DFT results

At the r²SCAN with HSE06 band edges level, interstitial oxygen (O_i) in BaSO4 [Pnma] (growth conditions most conducive to defect formation) shows a formation energy in the +2 charge state with the Fermi level at the valence band maximum of 1.56 eV, a formation energy in the +1 charge state with the Fermi level at the valence band maximum of 1.88 eV, a formation energy in the 0 charge state with the Fermi level at the valence band maximum of 3.28 eV, a formation energy in the -1 charge state with the Fermi level at the valence band maximum of 6.41 eV and a formation energy in the -2 charge state with the Fermi level at the valence band maximum of 10.80 eV.
According to r²SCAN with HSE06 band edges, interstitial scandium (Sc_i) in ScWN3 [R3c] (assuming phase equilibrium with the bulk decomposition products) (remark: further charges may be stable) has a formation energy in the +3 charge state with the Fermi level at the valence band maximum of -2.46 eV.